Calculations on SrLaPt2As2 [P-3m1] with r²SCAN yield a highest phonon energy ħω_max of 28 meV.

With HISS, we obtain for urea phase IV (CH4N2O) (at 2 GPa) a CBM effective mass of 1.67 mₑ.